{"formula": "MgHfN2", "sg": "R-3m", "case": "at 7.5 GPa", "xc": "HSE06 hybrid DFT", "calculated band gap [eV]": 2.2}
{"formula": "ScPtPdZn", "sg": "I-4m2, no. 119", "xc": "HISS", "calculated band gap [eV]": 0.0}
{"formula": "B2 CsBr", "xc": "HSEsol", "calculated band gap [eV]": 5.6, "measured": "band gap 7.18 eV"}
{"formula": "SrCaRh2Ge2", "sg": "P4mm, no. 99", "xc": "GGA-PBEsol", "calculated band gap [eV]": 0.0}
{"formula": "V4InAlC2", "sg": "P-6m2, no. 187", "xc": "PBEsol+DMFT", "calculated band gap [eV]": 0.0}
{"formula": "Ni6AlSb", "sg": "P4/mmm, no. 123", "xc": "HSE06 hybrid DFT", "calculated band gap [eV]": 0.0}
{"formula": "SnPbCd2Br4I4", "sg": "P-1, no. 2", "case": "+1.5% biaxial strain in the (100) plane", "xc": "DFT-LDA", "calculated band gap [eV]": 1.9}
{"formula": "Lu5Bi3S12", "sg": "P21/m, no. 11", "xc": "HSE06 hybrid DFT", "calculated band gap [eV]": 2.5}
{"formula": "Sr3CuPtO6", "sg": "C2/c, no. 15", "xc": "PBEsol+DMFT", "calculated band gap [eV]": 2.9}
{"formula": "Ni4AuIn", "sg": "C2/m", "xc": "SCAN", "calculated band gap [eV]": 0.0}
{"formula": "Zn2MnO3", "sg": "Cc, no. 9", "xc": "HSE06 hybrid DFT", "calculated band gap [eV]": 1.9}
{"formula": "La2NiN2", "sg": "I4/mmm, no. 139", "xc": "r2SCAN meta-GGA", "calculated band gap [eV]": 0.0}